DFT results

Compound; Space group; Theory; Result
Pt3MnSe8; R-3m, no. 166; r2SCAN+rVV10; "mean phonon frequency (Mn) 216 cm-1; mean phonon frequency (Pt) 144 cm-1; mean phonon frequency (Se) 166 cm-1"
garnet-type In2Ca3Si3O12; -; DFT-r2SCAN; "mean phonon frequency (Ca) 221 cm-1; mean phonon frequency (In) 184 cm-1; mean phonon frequency (Si) 573 cm-1; mean phonon frequency (O) 485 cm-1"
RuGaSr4O8; Cmmm, no. 65; DFT-r2SCAN; "mean phonon frequency (Sr) 139 cm-1; mean phonon frequency (Ga) 234 cm-1; mean phonon frequency (Ru) 278 cm-1; mean phonon frequency (O) 383 cm-1"
stibnite antimony sulfide; Pnma, no. 62; r2SCAN+rVV10; "mean phonon frequency (Sb) 103 cm-1; mean phonon frequency (S) 214 cm-1"
MnFe4SiB2; I4/mcm; DFT-r2SCAN; "mean phonon frequency (Mn) 272 cm-1; mean phonon frequency (Fe) 229 cm-1; mean phonon frequency (Si) 366 cm-1; mean phonon frequency (B) 515 cm-1"
Nd3Si2S8I; C2/c, no. 15; DFT-r2SCAN; "mean phonon frequency (Nd) 99 cm-1; mean phonon frequency (Si) 404 cm-1; mean phonon frequency (S) 250 cm-1; mean phonon frequency (I) 72 cm-1"
InB4O7; Pmn21, no. 31; DFT-r2SCAN; "mean phonon frequency (In) 105 cm-1; mean phonon frequency (B) 834 cm-1; mean phonon frequency (O) 598 cm-1"
AlPtZr; P-62m, no. 189; DFT-r2SCAN; "mean phonon frequency (Zr) 148 cm-1; mean phonon frequency (Pt) 105 cm-1; mean phonon frequency (Al) 279 cm-1"
Cs2NaBi; P63/mmc; r2SCAN+rVV10; "mean phonon frequency (Cs) 52 cm-1; mean phonon frequency (Na) 118 cm-1; mean phonon frequency (Bi) 52 cm-1"
kilchoanite (tricalcium disilicate); -; DFT-r2SCAN; "mean phonon frequency (Ca) 223 cm-1; mean phonon frequency (Si) 585 cm-1; mean phonon frequency (O) 477 cm-1"
CuIrF6; P-1; DFT-r2SCAN; "mean phonon frequency (Cu) 201 cm-1; mean phonon frequency (Ir) 191 cm-1; mean phonon frequency (F) 328 cm-1"
AlSrH5; Pbcm, no. 57; DFT-r2SCAN; "mean phonon frequency (Sr) 107 cm-1; mean phonon frequency (Al) 299 cm-1; mean phonon frequency (H) 1031 cm-1"